Calculated properties

r²SCAN gives La<sub>2</sub>Pt<sub>4</sub>AuAl<sub>3</sub> (P-4m2, #115) a mean Bader basin volume (La) of 20.7 Å³, a mean Bader basin volume (Pt) of 27.3 Å³, a mean Bader basin volume (Au) of 22.9 Å³ and a mean Bader basin volume (Al) of 7.9 Å³. r2SCAN + spin-orbit coupling gives stannite Cu2ZnSiTe4 (I-42m) (remark: The undoped crystal's own electrons and holes change the coefficient by 10 μV/K or more up to 10¹⁹ per cm³ at 600 K and up to 10¹⁹ at 900 K, and the second set's often at heavier doping and lower temperature too. Those values, of which some even have their sign reversed, hang on the gap, and on giving electrons and holes the same relaxation time. r2SCAN usually makes a gap too narrow. HSE06 gives these bands a gap of 0.84 eV) a undoped Seebeck coefficient with scattering by density of states (300 K) of -256 μV/K, a undoped Seebeck coefficient with scattering by density of states (600 K) of -210 μV/K and a undoped Seebeck coefficient with scattering by density of states (900 K) of -160 μV/K. r²SCAN predicts that M-type lutetium tantalate (C2/c, #15) has a mean linear thermal expansion (100 K) of 3.8 ppm/K, a mean linear thermal expansion (200 K) of 6.2 ppm/K, a mean linear thermal expansion (300 K) of 7.4 ppm/K, a mean linear thermal expansion (400 K) of 8.1 ppm/K, a mean linear thermal expansion (500 K) of 8.4 ppm/K and a mean linear thermal expansion (700 K) of 8.7 ppm/K. r2SCAN+U predicts that K<sub>3</sub>NpBr<sub>6</sub> (P2<sub>1</sub>/c, #14) has a site moments (Np) of 3.78 μB. r2SCAN+rVV10 shifted to the HSE06 gap gives SrAgScTe<sub>2</sub>Se (Cmcm, #63) a refractive index at 589 nm (along a) of 3.42, a refractive index at 589 nm (along b) of 3.41 and a refractive index at 589 nm (along c) of 3.36. HSE predicts that tetragonal garnet calcium metagermanate has a calculated least direct gap of 4.65 eV and a calculated band gap with spin-orbit coupling of 4.58 eV. HSEsol predicts that TmZn (Pm-3m) has a formation energy of -0.38 eV/atom. r²SCAN gives Pr<sub>5</sub>GeSi<sub>2</sub>(101) surface (I4/mcm, #140) (terminated by half a layer of Pr over Pr and Si) (remark: 4f moments left out) a moment within spheres of topmost atoms (Pr) of 0.31 μB.